According to GFN1-xTB (tight binding), cubic indium nitride has a unit cell volume of 139.3 Å³ and a number of formula units Z of 4. At the SevenNet-0 (machine-learned potential) level, CsVCl6 (F-43m) shows a unit cell volume (Z = 4) of 1093 Å³.